We ran GGA-PBE on GaBSb2 (space group P-4m2, tetragonal) and found that its unit cell volume (4 atoms) is 96.32 Å³. We ran CHGNet 0.3.0 (machine-learned potential) on chalcopyrite ZnSnP2 (space group I-42d) and found that its unit-cell volume (Z = 4) is 371.3 Å³ and its volume per atom is 23.21 Å³. We ran GGA-PBE on PtCu (space group Pm-3m, cubic) and found that its unit cell volume is 27.79 Å³, its number of formula units Z is 1 and its volume per atom is 13.89 Å³. We ran PET-OMat-S (machine-learned potential) on V2WHfN4 (space group P3m1, trigonal) and found that its unit cell volume is 158.2 Å³, its number of atoms in the cell is 16 and its volume per atom is 9.889 Å³. We ran r²SCAN on rock-salt carborundum and found that its cell volume V (8 atoms) is 65.46 Å³ and its volume per atom is 8.182 Å³. When Y3NiTe2 (space group C2/m, monoclinic) is calculated with r²SCAN, the unit cell volume (Z = 4) is 653.8 Å³ and the volume per atom is 27.24 Å³. We ran GGA-PBEsol on GaBr2I (space group P6_3/mmc, hexagonal) and found that its unit cell volume (Z = 2) is 307.6 Å³. When CuGeC (space group P3) is calculated with r²SCAN, the cell volume (72 atoms) is 1062 Å³. When NaInB2C2 (space group P-3m1, trigonal) is calculated with PET-OMat-S (machine-learned potential), the conventional cell volume is 66.88 Å³ and the number of atoms in the cell is 6. When HfTa5Mo6 (space group Immm, orthorhombic) is calculated with GGA-PBEsol, the volume of the conventional unit cell is 396.2 Å³ and the number of formula units Z is 2. When TiSiO4 (space group P2) is calculated with rigid-ion Morse (force field), the unit cell volume is 279.6 Å³, the number of atoms in the cell is 18 and the volume per atom is 15.54 Å³. We ran r2SCAN+U on Fr2NaMo3F12 (space group R-3m) and found that its conventional cell volume (hexagonal axes, 54 atoms) is 997.9 Å³. When Pt2GeSn (space group Fdd2, orthorhombic) is calculated with MACE-MPA-0 (machine-learned potential), the volume of the unit cell is 1215 Å³ and the number of formula units Z is 16. When Rh3Ge (space group Pm-3m) is calculated with r²SCAN, the unit cell volume is 55.36 Å³ and the number of atoms in the cell is 4. When Nb5PtAuBe (space group Fmmm, orthorhombic) is calculated with GGA-PBE, the conventional cell volume is 1074 Å³ and the number of formula units Z is 8. We ran r²SCAN on ScInN2 (space group R-3m, rhombohedral) and found that its cell volume V (hexagonal axes) is 289.8 Å³ and its number of atoms in the cell is 24.